| crystal | space group | theory | absolute deviation of the functional's formation energy E_f from the RPA value [eV/atom] |
|---|---|---|---|
| CsCl-type MgPd | Pm-3m | derived from r2SCAN and from the RPA on formation and cohesion (on r2SCAN's orbitals) | 0.023 |
| HfZrO4 | P2_1 | derived from r2SCAN and from the RPA on formation and cohesion (on r2SCAN's orbitals) | 0.033 |